DFT results

film of orthorhombic CaZrO3 (100) on tetragonal CuInS2 (110) by r2SCAN+rVV10 with HSE06 band edges -> valence band offset of the film with respect to the substrate -2.23 eV, conduction band offset of the film with respect to the substrate 2.21 eV
Mo2Ir5Pt (Amm2, #38), Ti replacing Mo (Ti_Mo) (site 2 of 2), 1/8 substitution by r2SCAN+SOC -> density of states within about 0.4 eV of the Fermi energy 0.671 states/eV per atom
In4BiSb2Se (I-42m, #121), +2% (100) biaxial strain by BEEF-vdW -> density of states within about 0.2 eV of the Fermi energy 0.284 states/eV per atom, strain energy per atom 3.238 meV atom⁻¹, mean biaxial stress (tension positive) 0.664 GPa
Sc3Au3Sb4 (I-43d) by r2SCAN -> average volume per atom 22.4 A^3/atom